ordered Mo1.5W0.5TiC3 (P-3m1) was studied in r²SCAN+SOC, where its cell volume (12 atoms) equals 123.0 Å³.
Within PET-OMat-S (machine-learned potential), Pd5TlAs (P4/mmm) is found to have a unit cell volume of 118.8 Å³ and a number of formula units Z of 1.
Within r²SCAN+rVV10, AgBrCl (I4/mmm) is found to have a volume of the conventional unit cell (12 atoms) of 312.7 Å³.
Within DFT-HSE06, IrAl2 (Immm) is found to have a unit-cell volume (6 atoms) of 83.69 Å³ and a volume per atom of 13.95 Å³.
Within DFT-r2SCAN, tetragonal NaTaO3 (P4/mbm) is found to have a unit cell volume (Z = 2) of 118.8 Å³.
Within DFT-PBEsol, Ir2PtCu (P4/mmm) is found to have a volume of the conventional unit cell (Z = 1) of 54.80 Å³.
Cs2Ca2SbBi (P4mm) was studied in HISS+SOC, where its volume of the unit cell equals 267.4 Å³ and its number of atoms in the cell equals 6.
MgSnAs2O8 (C2/m) was studied in DFT-PBEsol, where its cell volume V equals 297.3 Å³, its number of formula units Z equals 2 and its volume per atom equals 12.39 Å³.
Within DFT-PBEsol, TlCdInBr6 (P312) is found to have a cell volume V of 303.3 Å³ and a number of formula units Z of 1.
In2ZrH6 (P-3m1) was studied in r²SCAN+rVV10, where its cell volume (Z = 1) equals 93.95 Å³.
Within DFT-r2SCAN, AuCu3-type UIr3 is found to have a unit-cell volume of 65.40 Å³ and a number of formula units Z of 1.
Li6AsPS2Se6 (Cm) was studied in DFT-HSE06, where its cell volume V equals 719.8 Å³, its number of formula units Z equals 2 and its volume per atom equals 22.50 Å³.